formula, symmetry, theory, result
Sn1 Ti3 Zn2, #65, r2SCAN, ħω_p 3.16 eV; RMS Fermi velocity 5.20 ×10⁵ m/s; figure of merit ρ_0λ 26.7 ×10⁻¹⁶ Ω m²; lowest free-carrier plasma energy 2.36 eV; plasma frequency along the direction where it is highest 3.66 eV; ρ_0λ along the best axis 20.0 ×10⁻¹⁶ Ω m²
ordered RhI₂.₅Br₀.₅, #8, HSE06, electron band mass 0.81 m0
dwornikite (NiSO₄·H₂O), -, r²SCAN+U, mean Bader atomic volume of nickel 8.8 Å³; mean Bader atomic volume of hydrogen 1.5 Å³; mean Bader atomic volume of sulfur 3.4 Å³; mean Bader atomic volume of oxygen 14.1 Å³
Ag3 Al4, #166, "LDA, for its lowest face", surface energy γ 0.94 J m-2; workfunction ϕ 4.47 eV